We ran r²SCAN+rVV10 on Ba3 Br8 Pb1 in I4/mmm, tetragonal and found that its E_above_hull is 35 meV per atom, its cohesion energy is 3.95 eV per atom, its ρ_calc is 4.81 g/cc and its ΔH_f (incl. SOC) is -2.118 eV per atom.

When Cs1 K2 O4 Tc1 in I-42m, tetragonal is calculated with r²SCAN, the E_above_hull is 0.0 meV per atom, the cohesion energy is 4.24 eV per atom and the ρ_calc is 3.68 g/cc.

When C16H13NO3S in P-1 is calculated with r²SCAN+rVV10, the E_above_hull is 230 meV per atom, the cohesion energy is 5.15 eV per atom and the ρ_calc is 1.52 g/cc.

When Br4 Ce1 I1 Li1 in C2/m, monoclinic is calculated with r²SCAN+rVV10, the E_above_hull is 144 meV per atom, the cohesion energy is 3.51 eV per atom, the ρ_calc is 4.06 g/cc and the ΔH_f (incl. SOC) is -1.602 eV per atom.